Calculations on a-Ge44Si23Te20Se13 with r2SCAN+rVV10 (remark: a learned potential made the glass; this method failed its lab check; its conductivities tend to be low) yield a k_AF (T = 600 K) of 0.215 W m⁻¹ K⁻¹.

With r2SCAN+rVV10, we obtain for a-Ge22.22Sb22.22Se44.44Te11.11 (remark: a learned potential made the glass; this method failed its lab check; its conductivities tend to be low) a k_AF (T = 100 K) of 0.133 W m⁻¹ K⁻¹, a k_AF (T = 150 K) of 0.139 W m⁻¹ K⁻¹, a k_AF (T = 200 K) of 0.142 W m⁻¹ K⁻¹, a k_AF (T = 250 K) of 0.144 W m⁻¹ K⁻¹, a k_AF (T = 400 K) of 0.145 W m⁻¹ K⁻¹ and a k_AF (T = 500 K) of 0.146 W m⁻¹ K⁻¹.

Calculations on amorphous PbO-doped TiO2 (17 mol% PbO) with r2SCAN+rVV10 (remark: a learned potential made the glass; this method failed its lab check; its conductivities tend to be low) yield a k_AF (T = 600 K) of 1.14 W m⁻¹ K⁻¹.

With r2SCAN+rVV10, we obtain for amorphous Ga18As6Te76 (remark: a learned potential made the glass; this method failed its lab check; its conductivities tend to be low) a k_AF (T = 100 K) of 0.122 W m⁻¹ K⁻¹, a k_AF (T = 150 K) of 0.126 W m⁻¹ K⁻¹, a k_AF (T = 200 K) of 0.128 W m⁻¹ K⁻¹, a k_AF (T = 250 K) of 0.128 W m⁻¹ K⁻¹, a k_AF (T = 400 K) of 0.129 W m⁻¹ K⁻¹ and a k_AF (T = 500 K) of 0.129 W m⁻¹ K⁻¹.

With r2SCAN+rVV10, we obtain for amorphous B70H30 at 2.133 g/cm³ (remark: a learned potential made the glass; the glass is under strong stress; the alloy has partly unmixed; this method failed its lab check; its conductivities tend to be low) a k_AF (T = 600 K) of 1.56 W m⁻¹ K⁻¹.

With r2SCAN+rVV10, we obtain for a-Si0.56Zr0.23Sr0.16Mg0.05O0.65N0.76 (remark: a learned potential made the glass; this method failed its lab check; its conductivities tend to be low) a k_AF (T = 100 K) of 0.382 W m⁻¹ K⁻¹, a k_AF (T = 150 K) of 0.538 W m⁻¹ K⁻¹, a k_AF (T = 200 K) of 0.651 W m⁻¹ K⁻¹, a k_AF (T = 250 K) of 0.735 W m⁻¹ K⁻¹, a k_AF (T = 400 K) of 0.882 W m⁻¹ K⁻¹ and a k_AF (T = 500 K) of 0.934 W m⁻¹ K⁻¹.

With r2SCAN+rVV10, we obtain for a-Si0.95H0.05 (density 2.312 g/cm³) (remark: a learned potential made the glass; this method failed its lab check; its conductivities tend to be low) a k_AF (T = 600 K) of 0.809 W m⁻¹ K⁻¹.

Calculations on amorphous Nb58Zr18Te24 oxide with r2SCAN+rVV10 (remark: a learned potential made the glass; this method failed its lab check; its conductivities tend to be low) yield a k_AF (T = 100 K) of 0.380 W m⁻¹ K⁻¹, a k_AF (T = 150 K) of 0.518 W m⁻¹ K⁻¹, a k_AF (T = 200 K) of 0.615 W m⁻¹ K⁻¹, a k_AF (T = 250 K) of 0.685 W m⁻¹ K⁻¹, a k_AF (T = 400 K) of 0.802 W m⁻¹ K⁻¹ and a k_AF (T = 500 K) of 0.839 W m⁻¹ K⁻¹.